Compound	Symmetry	Case	Method	Remark	Result
triclinic CoMnV4O12 (010)	P1	top layer O (out of VO), then V (out of VO) and O, from the bulk band edges	r2SCAN+U	-	E_vac − E_CBM 5.82 eV
triclinic Y6MnBr10	P-1	-	r2SCAN+rVV10	-	mean atomic spin moment of manganese including its induced spin density 3 μ_B
cubic CrAsTe	P213	-	DFT-r2SCAN	-	root-mean-square displacement of Cr along one axis at 0 K 0.042 Å; root-mean-square displacement of As along one axis at 0 K 0.040 Å; root-mean-square displacement of Te along one axis at 0 K 0.035 Å
orthorhombic HfCoZn	Cmcm	-	DFT-r2SCAN	-	stiffness coefficient c11 249 GPa; stiffness coefficient c12 129 GPa; stiffness coefficient c13 120 GPa; stiffness coefficient c22 230 GPa; stiffness coefficient c23 107 GPa; stiffness coefficient c33 265 GPa
chalcopyrite BeGeAs2	-	electrons	r2SCAN + SOC	The undoped crystal's own electrons and holes change the coefficient by 10 μV/K or more up to 10¹⁸ per cm³ at 900 K, and the second set's often at heavier doping and lower temperature too. Those values hang on the gap, and on giving electrons and holes the same relaxation time. r2SCAN usually makes a gap too narrow. HSE06 gives these bands a gap of 1.19 eV	maximum power factor divided by relaxation time at 300 K with a Seebeck coefficient magnitude of at least 100 μV/K 4.8 ×10¹⁰ W/(m K² s); maximum power factor divided by relaxation time at 600 K with a Seebeck coefficient magnitude of at least 100 μV/K 25 ×10¹⁰ W/(m K² s)
tetragonal Pu2RuAg	P4/mmm	-	DFT-r2SCAN	-	volume-specific absorption cross-section σ_abs/V of a small sphere in H₂O (400–700 nm) 13 μm²/μm³; volume-specific absorption cross-section σ_abs/V of a small sphere in H₂O (700–1350 nm) 3.8 μm²/μm³
rhombohedral Mg4CdSe5	R3m	-	PBEsol+D4	-	electron effective mass 0.16 m0
monoclinic Na4CuPt3O8	C2/m	-	DFT-r2SCAN	-	m_e* (27° from [101]) 22 m0; electron effective mass along [010] 46 m0
rhombohedral NaLaSe2	R-3m	calculated at 300 K	r2SCAN+rVV10	-	lattice contribution to the thermal conductivity along a within one grain of size 100 nm 3.5 W/m·K; κ_L ∥ b (within one 100 nm grain) 3.5 W/m·K; c-axis lattice thermal conductivity of a single 100 nm grain 1.2 W/m·K
Au(100)/ZnIn2Se4(100)	-	-	r2SCAN+rVV10	-	d_min (film–substrate) 2.51 Å; interface dipole potential -0.435 eV
orthorhombic Cu2MgTi2Ta2O12	Pnnn	-	r2SCAN+U with the gap of HSE06, with independent particles	-	film extinction coefficient at 193 nm 1.09; index of refraction of the film at 193 nm 2.25
cubic NbCo4In	F-43m	-	DFT-r2SCAN	-	V/N 13.3 Å³ per atom
orthorhombic AlBN2	Pmn21	under biaxial strain of +3% in the (100) plane, other dimensions fixed	HSE06+BSE	-	electron–hole binding energy of the lowest direct excitonic state 0.371 eV; refractive index n at 589 nm with electron-hole interaction 2.252
tetragonal WCuIrRh	I-4m2	-	DFT-r2SCAN	without LO-TO splitting	maximum zone-center phonon frequency (no LO-TO splitting) 220 1/cm
CsTmCoS3	Cmcm	-	r2SCAN+rVV10 and HSE06	-	low-frequency dielectric constant 10.7
orthorhombic BaBi2S4	Cmcm	-	r2SCAN+rVV10	-	electron effective mass along the a axis 0.16 m0; electron effective mass along [010] 0.39 m0; effective electron mass in the c direction 1.0 m0
rhombohedral Na4Y3AsS8	R-3m	-	DFT-r2SCAN	-	electron effective mass m_n* (density of states) 0.93 m0; effective density of states for electrons at T = 300 K 2.3e+19 cm^-3; E_CB2 − E_CB1 0.70 eV; hole mass 1.1 m0; valence-band density-of-states effective mass 5.1 m0; hole effective density of states (Nv) at 300 K 2.9e+20 cm^-3
tetragonal Cs2BaP4O12	I-4	-	DFT-r2SCAN	-	cesium 5p occupation number per atom 6.0; mean energy of the filled cesium 5p states measured from the valence band edge -5.36 eV; barium 5p occupation number per atom 5.9; mean energy of the filled barium 5p states measured from the valence band edge -9.33 eV; phosphorus 3p occupation number per atom 1.2; mean energy of the filled phosphorus 3p states measured from the valence band edge -4.96 eV
ZnGe0.75Si0.25P2	I-42d	random alloy	DFT-HSE06	-	calculated band gap 1.92 eV
Pb(OH)Cl	C2/m	O vacancy	DD-RSH-CAM	further charges may be stable	(+2/0) transition level above the valence band 2.32 eV; (+2/0) transition level below the conduction band 2.29 eV
orthorhombic Sr8Pd3Ag2	Cmmm	-	DFT-r2SCAN	-	ħω_p 2.60 eV; r.m.s. Fermi speed 4.25 ×10⁵ m/s; interconnect figure of merit ρλ 34.2 ×10⁻¹⁶ Ω m²; ħω_p,min 2.43 eV; maximum Drude plasma frequency 2.86 eV; ρ × λ (best axis) 29.1 ×10⁻¹⁶ Ω m²
hexagonal LaHPo	P-6m2	Cu at an interstitial site (Cu_{i}), growth conditions giving the lowest defect formation energy	r2SCAN with HSE06 band edges	-	defect formation energy with E_F halfway between the VBM and CBM 0.51 eV
orthorhombic BiV3O9	C2221	-	DFT-HSE06	-	calculated smallest valence-to-conduction band separation at the same k-point 4.06 eV; calculated electronic band gap E_g with SOC included 3.81 eV
orthorhombic Sc2HfNiCu2Al3 (010)	Amm2	17.9 Å thick layer	DFT-HSE06	-	calculated band gap 0.00 eV